Calculated properties

Formula	Symmetry	Case	Theory	Remark	Result
Sc3Cu4Sn2	P31m	Fe incorporated on the Cu sublattice (FeCu) (9-fold site), 1 of 12 replaced	HSE	-	density of states within about 0.4 eV of the Fermi energy 0.438 states/eV per atom; spin polarization ratio near the Fermi energy -0.05 %; total magnetic moment per cell 2.63 Bohr magnetons; max. atomic spin moment ms 2.988 Bohr magnetons
InAsSe	Pnma	free holes	HSE06 + SOC	-	S (600 K, doping 1e+18 cm⁻³) 633 μV K⁻¹; S (600 K, doping 1e+19 cm⁻³) 435 μV K⁻¹; S (600 K, doping 1e+20 cm⁻³) 247 μV K⁻¹; S (600 K, doping 1e+21 cm⁻³) 84 μV K⁻¹
VNi5Ga4	P4/mmm	-	r²SCAN	-	real relative permittivity (n² − k²) at 633 nm -1.6; dielectric loss factor ε″ at 633 nm wavelength 15
LiInGeO4	Pnma	-	r²SCAN	-	zz component of the Li electric-field-gradient tensor in its principal axis system 0.099 ×10²¹ V/m²; EFG asymmetry (Li) 0.99; Li NQCC (absolute value) 0.095 MHz; highest nuclear quadrupole resonance frequency of lithium 0.055 MHz; zz component of the In electric-field-gradient tensor in its principal axis system 5.97 ×10²¹ V/m²; EFG asymmetry (In) 0.69
RbCaHgBr5	C2/c	-	r2SCAN+rVV10	-	energy above the convex hull 43 meV per atom; cohesion energy 2.95 eV per atom; D_calc 4.25 g/cm3; formation energy per atom including spin-orbit coupling -1.545 eV per atom
CaTi2SnO6	Amm2	-	r²SCAN	-	high-frequency dielectric constant 5.07; ionic contribution to the dielectric constant 13.9; refractive index n 2.25; optical anisotropy Δn 0.076; below-bandgap Fresnel reflectance 0.148; electronic dipole polarizability 17.6 Å³ per formula unit
AuZn2Sn	P4/mmm	-	DFT-LDA	without LO-TO splitting	maximum zone-center phonon frequency (no LO-TO splitting) 162 cm^-1
Ga6AlAsSb6	Imm2	+0.5% strain applied along the [100] axis	r²SCAN	-	volume per atom 28.0 Å^3/atom